First-principles data

With r²SCAN, we obtain for a (121)-oriented InCuSi2P4 surface (I-4) a surface energy γ of 1.00 J/m2.
Calculations on a (121)-oriented Pt3Sm2Ge5 surface (Ibam) with r²SCAN yield a surface energy γ of 1.01 J/m2.